| Compound | Space group | Case | Functional | Surface energy per unit area [J/m^2] |
|---|---|---|---|---|
| SiPO3N | P1, no. 1 | (1-11) slab | r2SCAN | 1.56 |